Q: What does PBEsol+DMFT give for NiAgAl₃ [Cm, No. 8] (fixed NiAgIr₃ cell)?
A: The Sommerfeld parameter γ is 5.425 mJ/(mol K²).

Task: estimate the DFT-r2SCAN result for TaPt₉Ga₂ [P4/mmm, No. 123].
Answer: energy above the hull (EAH) 0.0 meV/atom, cohesive energy 5.99 eV atom⁻¹, N(EF) 0.40 per eV per atom, band-structure Sommerfeld coefficient γ_band 11.4 mJ/(mol K²), theoretical density 18.9 g/cc and formation energy with SOC -0.568 eV atom⁻¹

Q: What does PBEsol+DMFT give for Co₄Fe₃Ni [P4̄m2, No. 115]?
A: The Sommerfeld parameter γ is 122.88 mJ/(mol K²).

Q: What does PET-MAD, harmonic, on a structure that the potential relaxed and DFT didn't give for TiMo₃Sn₂ [P3m1, No. 156]?
A: The upper edge divided by lower edge of the lowest-frequency gap in the phonon spectrum computed with a machine-learning force field (1 without a gap) is 1, the zero-point energy from a machine-learned potential is 31.1 meV/atom and the harmonic lattice entropy at 298 K from ML force field phonons is 204.0 J/(mol K).